According to r²SCAN+rVV10, a film of hexagonal Ti2AlC(0001) on δ-NbN(100) has an ideal work of separation (W_sep) of 3.60 J/m^2, a minimum distance across the interface d_min of 2.12 Å and a junction contact potential of 1.57 eV.
At the r²SCAN+rVV10 level, a film of Chevrel-phase Mo3Te4(11-20) on tetragonal CuAl2(101) shows an ideal work of separation (W_sep) of 0.76 J/m^2, a minimum distance across the interface d_min of 2.48 Å and a junction contact potential of 0.52 eV.
According to r²SCAN+rVV10, a film of trigonal CaMg2As2(10-11) on hexagonal ZnO(10-10) has an ideal work of separation (W_sep) of 1.27 J/m^2, a minimum distance across the interface d_min of 1.94 Å and an interface dipole Δ of -0.925 eV.
At the r²SCAN+rVV10 level, a film of tetragonal MgF2(110) on hexagonal MoTe2(0001), lattice match 2 shows an ideal work of separation (W_sep) of 0.269 J/m^2, a minimum distance across the interface d_min of 3.13 Å and an interface dipole Δ of -0.160 eV.
At the r²SCAN+rVV10 level, TaN-terminated ε-TaN-structured TaN(11−21) covered by Ag(111) shows a separation work of 1.99 J/m^2, a work of adhesion W_ad (at most 2γ_metal) of 1.99 J/m^2, a wetting angle of 53 ° and an interface spacing of 2.38 Å.
According to r²SCAN+rVV10, a film of cubic ZrC(100) on tetragonal PrOCl(001) (remark: this method failed a lab check: work of separation) has an ideal work of separation (W_sep) of 0.37 J/m^2.
According to r²SCAN+rVV10, a film of tetragonal Mo5Si3(110) on rhombohedral MgAl2Se4(0001) (remark: this method failed a lab check: work of separation) has an ideal work of separation (W_sep) of 0.62 J/m^2.
According to r²SCAN+rVV10, a film of hexagonal LaGa2(0001) on SiO2(100) [P4_32_12] (remark: this method failed a lab check: work of separation) has an ideal work of separation (W_sep) of 3.27 J/m^2.
According to r²SCAN+rVV10, Pnnm Pd2B(101) on Fdd2 TiP2S6(100) (remark: this method failed a lab check: work of separation) has an ideal work of separation (W_sep) of 0.80 J/m^2.
According to r²SCAN+rVV10, a film of fcc Pd(111) on rhombohedral Ga2O3(0001) (remark: this method failed a lab check: work of separation) has an ideal work of separation (W_sep) of 1.76 J/m^2.
According to r²SCAN+rVV10, Ti-terminated TiB2(0001) covered by Cu3Au(111) has a separation work of 4.15 J/m^2, a work of adhesion W_ad (at most 2γ_metal) of 3.26 J/m^2, a wetting angle of 0 ° and an interface spacing of 2.10 Å.
According to r²SCAN+rVV10, a film of rock-salt MgO(100) on cubic GaAs(100), lattice match 2 has an ideal work of separation (W_sep) of 0.716 J/m^2, a minimum distance across the interface d_min of 2.01 Å and an interface dipole Δ of -1.87 eV.
At the r²SCAN+rVV10 level, V-terminated V2AlC(0001) covered by Li(110) shows a separation work of 2.23 J/m^2, a work of adhesion W_ad (at most 2γ_metal) of 1.10 J/m^2, a wetting angle of 0 ° and an interface spacing of 2.43 Å.
At the r²SCAN+rVV10 level, LaOBr(001) covered by Sb(0001) (remark: this method failed a lab check: a work of adhesion's change between two substrates) shows a separation work of 0.19 J/m^2, a work of adhesion W_ad (at most 2γ_metal) of 0.19 J/m^2 and a wetting angle of 112 °.
At the r²SCAN+rVV10 level, P4/mmm NbRu(101) on F-43m NbRuSb(110) (remark: this method failed a lab check: work of separation) shows an ideal work of separation (W_sep) of 4.25 J/m^2.
According to r²SCAN+rVV10, a film of orthorhombic BaPbO3(001) on cubic InP(110) has an ideal work of separation (W_sep) of 2.40 J/m^2, a minimum distance across the interface d_min of 1.59 Å and an interface dipole Δ of 0.859 eV.